Simulation summary

r2SCAN meta-GGA run on ZrFeSe (No. 216) finished: enthalpy of formation = -0.46 eV per atom
r2SCAN meta-GGA run on CoAs (No. 194) finished: enthalpy of formation = -0.16 eV per atom; vs experiment: CoAs (Pnma): formation enthalpy -40.6 kJ/mol, or -0.21 eV/atom (298.15 K)
PET-OMat-S (machine-learned potential) run on InScN₂ (No. 160) finished: enthalpy of formation = -0.81 eV per atom
r2SCAN+rVV10 run on PbF₄ (No. 167) finished: enthalpy of formation = -2.04 eV per atom; vs experiment: PbF4 (I4/mmm): formation enthalpy -225.1 kcal/mol (single crystal, 298 K)